Computed values

Compound	Symmetry	Method	Bulk modulus B [GPa]
Zr4PtSi4	P2_1/c	DFT-r2SCAN	149
ScMn7Co16Si8	Fm-3m	DFT-r2SCAN	229
tin(IV) pyrophosphate	P2_1/c	DFT-r2SCAN	45
cesium aluminum molybdate	P-3m1	DFT-r2SCAN	37
TlCr2V3S8	Cm	DFT-r2SCAN	63
Cu2ZrIn	Fm-3m	DFT-r2SCAN	130
Mg3ZnSTe3	Pmm2	DFT-PBEsol	44
HfNb2Au9	P-3m1	DFT-PBEsol	174
C13H13OP	Pc	r2SCAN+rVV10	13
InTe2	C2/m	r2SCAN+rVV10	27
TaPt5	C2/m	DFT-r2SCAN	273
Ba2Pd6SbP	R-3m	DFT-r2SCAN	89
La6Bi3Sb2Se	C2/m	r2SCAN+rVV10	58
YTaSi	P4/nmm	DFT-r2SCAN	112
WCoSi	Pnma	DFT-r2SCAN	274
CuAgAsP3	P21/c	r2SCAN+rVV10	67